Simulation summary

barium zirconium oxide Ba3Zr2O6 (space group #139); DFT (r2SCAN); enthalpy of formation -3.2 eV/atom
cesium rhodium oxide Cs3Rh2O6 (space group #148); hybrid DFT (HSE06); calculated minimum direct band gap 0.43 eV
calcium yttrium oxide CaY2O4 (space group #62); DFT (r2SCAN); max. phonon frequency 660 cm^-1; highest zone-center longitudinal optical phonon frequency 660 cm^-1; ⟨ωph⟩ 298 cm^-1; Debye temperature from the mean phonon frequency 573 K; widest phononic band gap 45 cm^-1; zero-point energy 55.5 meV/atom
Ra3SrPo4 (space group #65); r²SCAN+rVV10; calculated minimum direct band gap 1.94 eV; calculated energy gap including spin-orbit interaction 1.19 eV